Calculated properties

When monoclinic C3Sb5As (space group No. 12) is calculated with r2SCAN+rVV10, the formation energy is 0.01 eV/atom. When the (110) facet of cubic RuPdZnGa (space group No. 216) (8.5 Å thick layer) is calculated with MS0 (remark: doubtful: it includes the strain energy of another functional's geometry), the surface energy is 1.81 J/m2.